DFT results

Calculations on a (110)-oriented surface of CuV₂O₆ [P1̄] (6.4 Å film) with HSE06 hybrid DFT yield a computed band gap of 3.51 eV. Calculations on Zr₂C [Pnma] with r2SCAN meta-GGA yield a lightness (L*) of 68, a color coordinate a* of 1, a b* coordinate in CIELAB colour space of 0.00 and a C*_ab of 1. With r2SCAN meta-GGA, we obtain for GaAlSe2 [I4/mcm] a formation energy relative to the convex hull of 127 meV/atom, an E_coh of 3.55 eV/atom and a crystal density of 4.43 g/cm^3. Calculations on Zr₂Bi [Cmcm] with r2SCAN meta-GGA yield a number of 4d electrons per zirconium atom in filled states of 3.2, a centroid of the occupied Zr 4d PDOS (E_F = 0) of -1.61 eV, a number of 6s electrons per bismuth atom in filled states of 1.6, a centroid of the occupied Bi 6s PDOS (E_F = 0) of -11.72 eV, a number of 6p electrons per bismuth atom in filled states of 3.5 and a centroid of the occupied Bi 6p PDOS (E_F = 0) of -3.54 eV. Calculations on Ba₂VO₄ [Fmmm] with PET-OMat-S (machine-learned potential) yield a mean atomic volume of 15.8 Å^3/atom. With r2SCAN meta-GGA, we obtain for YTi₂Ru₃ [P4/mmm] a mean atomic volume of 16.0 Å^3/atom. Calculations on Ba2CoWO6 [Fm-3m] with PBE+U yield an enthalpy of formation of -2.54 eV/atom. With r2SCAN meta-GGA, we obtain for HfFe₄P₁₂ [Im3̄] a reflectance at 450 nm of 46 %, a reflectance at 550 nm of 45 %, a reflectance at 633 nm of 47 % and a reflectance at 650 nm of 47 %. Calculations on amorphous Si69Zn31 oxide with r2SCAN with HSE06's shift (remark: a learned potential made the glass) yield a computed E_g (Tauc) of 4.674 eV and an index of refraction at 633 nm of 1.568. With HSE06 hybrid DFT, we obtain for Ce₃EuO₄Cl₄ [Pmm2] a max. abs. magnetic moment per Eu atom (within atomic spheres) of 6.08 Bohr magnetons and a max. abs. magnetic moment per Ce atom (within atomic spheres) of 0.91 Bohr magnetons. With HSE06 hybrid DFT, we obtain for VPtSi [Pnma] a computed direct gap E_g^dir of 0.50 eV and a computed E_gap with SO coupling of 0.44 eV. Calculations on Na₂LaAcS₄ [P2/m] with r2SCAN+rVV10 yield an electron effective mass for density of states calculations of 0.82 mₑ, an effective density of states for electrons at T = 300 K of 1.9e+19 cm^-3, a gap to the next-higher conduction band of 0.07 eV, an effective hole mass of 1.8 mₑ, a density-of-states mass m_d* for holes of 6.2 mₑ and an effective valence band density of states (300 K) of 3.9e+20 cm^-3. Calculations on electrons in HgCd7Te8 [F-43m] with r2SCAN with spin–orbit coupling (remark: The undoped crystal's own electrons and holes change the coefficient by 10 μV/K or more up to 10¹⁸ per cm³ at 900 K, and the second set's often at heavier doping and lower temperature too. Those values hang on the gap, and on giving electrons and holes the same relaxation time. r2SCAN usually makes a gap too narrow. HSE06 gives these bands a gap of 1.00 eV) yield a max. power factor/τ (T = 300 K) of 1.0 ×10¹⁰ W/(m K² s), a max. power factor/τ (T = 600 K) of 2.8 ×10¹⁰ W/(m K² s) and a max. power factor/τ (T = 900 K) of 5.0 ×10¹⁰ W/(m K² s). Calculations on a film, in (010) orientation, of TlF (about 9 Å thick) with HSE06 hybrid DFT yield an EA of 2.34 eV. With r2SCAN+rVV10, we obtain for C14H9MnO7 [P-1] a computed direct gap E_g^dir of 2.85 eV. Calculations on holes in MgZn2O3 [Immm] with r2SCAN with spin–orbit coupling yield a max. power factor/τ (T = 300 K) of 41 ×10¹⁰ W/(m K² s), a max. power factor/τ (T = 600 K) of 91 ×10¹⁰ W/(m K² s) and a max. power factor/τ (T = 900 K) of 120 ×10¹⁰ W/(m K² s).